DFT results

VS (vanadium sulfide) (P-6m2, no. 187) by PBEsol+DMFT -> electronic heat capacity coefficient γ 5.524 mJ/(mol K²)
La4CuO7 (C2/m), -0.8% uniaxial strain along [100] by PBEsol+DMFT -> electronic heat capacity coefficient γ 2.50 mJ/(mol K²)
Br6Li2U (C2/m, No. 12) by r2SCAN+U -> vibrational entropy (50 K) 88.2 J/(mol K), vibrational entropy (100 K) 189.0 J/(mol K), vibrational entropy (200 K) 323.1 J/(mol K), vibrational entropy (298 K) 407.7 J/(mol K), vibrational entropy (600 K) 561.6 J/(mol K), vibrational entropy (1000 K) 675.9 J/(mol K)
ZnInP (zinc indium phosphide) (R-3m, no. 166) by r²SCAN -> energy above hull 105 meV/atom, cohesive energy 2.57 eV/atom, states at Fermi level 0.19 per eV per atom, unenhanced Sommerfeld coefficient 1.32 mJ/(mol K²), density 5.58 g/cm³
NiSbS (P213) by r²SCAN -> energy above hull 0.0 meV/atom, cohesive energy 3.73 eV/atom, states at Fermi level 0.40 per eV per atom, unenhanced Sommerfeld coefficient 2.85 mJ/(mol K²), density 6.76 g/cm³, formation energy with spin-orbit coupling -0.348 eV/atom; vs experimental value: density 6.65 g/cm³ (ullmannite, specific gravity of mineral)
BaCrNiAs<sub>2</sub> (barium chromium nickel arsenide) (I-4m2, no. 119), at 12 GPa by PBEsol+DMFT -> electronic heat capacity coefficient γ 24.395 mJ/(mol K²)
Ba<sub>2</sub>CrThTe<sub>7</sub> (barium chromium thorium telluride) (Pnma, no. 62) by r2SCAN+rVV10 -> energy above hull 5 meV/atom, cohesive energy 4.21 eV/atom, states at Fermi level 0.09 per eV per atom, unenhanced Sommerfeld coefficient 2.4 mJ/(mol K²), density 6.47 g/cm³, formation energy with spin-orbit coupling -1.294 eV/atom
Ba8IrAu2 (C2/m) by r²SCAN -> energy above hull 18 meV/atom, cohesive energy 3.14 eV/atom, states at Fermi level 0.63 per eV per atom, unenhanced Sommerfeld coefficient 16.3 mJ/(mol K²), density 5.08 g/cm³, formation energy with spin-orbit coupling -0.370 eV/atom
amorphous silicon yttrium oxide (Y/(Si+Y) = 0.18) by r2SCAN+rVV10 (remark: a learned potential made the glass) -> vibrational entropy at 300 K 1.85 k_B per atom, zero-point energy 97.6 meV/atom
a-AlHfTiO<sub>x</sub> (Al:Hf:Ti = 56:39:5) by r2SCAN+rVV10 (remark: a learned potential made the glass) -> vibrational entropy at 300 K 1.96 k_B per atom, zero-point energy 80.1 meV/atom
trigonal BaPdSbO6 (P312), (11-20)-oriented surface, 7.9 Å film by PBEsol+DMFT -> electronic heat capacity coefficient γ 20.133 mJ/(mol K²)
ScTaCoRu (P4mm) by r²SCAN -> energy above hull 21 meV/atom, cohesive energy 6.21 eV/atom, states at Fermi level 0.50 per eV per atom, unenhanced Sommerfeld coefficient 4.68 mJ/(mol K²), density 10.25 g/cm³, formation energy with spin-orbit coupling -0.461 eV/atom
Mg<sub>4</sub>NiBi intermetallic (C2/c, no. 15) by r²SCAN -> energy above hull 42 meV/atom, cohesive energy 2.45 eV/atom, states at Fermi level 0.37 per eV per atom, unenhanced Sommerfeld coefficient 5.16 mJ/(mol K²), density 4.52 g/cm³, formation energy with spin-orbit coupling -0.142 eV/atom
CaLuRh<sub>2</sub> intermetallic (Cmmm, no. 65) by PBEsol+DMFT (remark: doubtful: the k-mesh, or the interpolation on it, may be too coarse) -> electronic heat capacity coefficient γ 2.688 mJ/(mol K²)
BaPtGeO<sub>6</sub> (P312, no. 149) by r²SCAN -> isochoric heat capacity (50 K) 36.0 J/(mol K), isochoric heat capacity (100 K) 76.5 J/(mol K), isochoric heat capacity (200 K) 135.9 J/(mol K), isochoric heat capacity (298 K) 171.0 J/(mol K), isochoric heat capacity (600 K) 207.9 J/(mol K), isochoric heat capacity (1000 K) 217.8 J/(mol K)
Tl3Mn3VS8 (R-3m) by r²SCAN -> energy above hull 46 meV/atom, cohesive energy 3.75 eV/atom, states at Fermi level 0.37 per eV per atom, unenhanced Sommerfeld coefficient 13.1 mJ/(mol K²), density 5.59 g/cm³, formation energy with spin-orbit coupling -0.777 eV/atom
CoNi<sub>2</sub>Ga intermetallic (P4/mmm, no. 123) by PBEsol+DMFT -> electronic heat capacity coefficient γ 76.92 mJ/(mol K²)
Na2Si2O5 (P21) by r2SCAN, harmonic, at constant volume -> harmonic heat capacity at 298 K by r2SCAN 153.0 J/(mol K); vs experimental value: Na2Si2O5 (phase not stated): heat capacity 157 J/(mol K) (298 K)
MgRhSb (magnesium rhodium antimonide) (F-43m, no. 216) by PBEsol+DMFT -> electronic heat capacity coefficient γ 4.233 mJ/(mol K²)
Sc<sub>3</sub>Ru<sub>4</sub>Sb (scandium ruthenium antimonide) (R-3m, no. 166) by PBEsol+DMFT -> electronic heat capacity coefficient γ 12.432 mJ/(mol K²)
FeNiRh (I4mm) by r²SCAN -> energy above hull 98 meV/atom, cohesive energy 4.99 eV/atom, states at Fermi level 1.00 per eV per atom, unenhanced Sommerfeld coefficient 7.11 mJ/(mol K²), density 9.65 g/cm³
Ba<sub>2</sub>Mg<sub>12</sub>Ag<sub>5</sub> intermetallic (R-3m, no. 166) by r²SCAN -> energy above hull 45 meV/atom, cohesive energy 2.18 eV/atom, states at Fermi level 0.44 per eV per atom, unenhanced Sommerfeld coefficient 19.8 mJ/(mol K²), density 4.06 g/cm³
Mg4TiPt5 (P4/mmm) by r²SCAN -> energy above hull 9 meV/atom, cohesive energy 4.92 eV/atom, states at Fermi level 0.40 per eV per atom, unenhanced Sommerfeld coefficient 9.3 mJ/(mol K²), density 12.01 g/cm³, formation energy with spin-orbit coupling -0.895 eV/atom
Y<sub>5</sub>PuS<sub>6</sub> (yttrium plutonium sulfide) (C2/m, no. 12) by r²SCAN -> energy above hull 0.0 meV/atom, cohesive energy 5.73 eV/atom, states at Fermi level 0.46 per eV per atom, unenhanced Sommerfeld coefficient 13.0 mJ/(mol K²), density 5.71 g/cm³, formation energy with spin-orbit coupling -2.250 eV/atom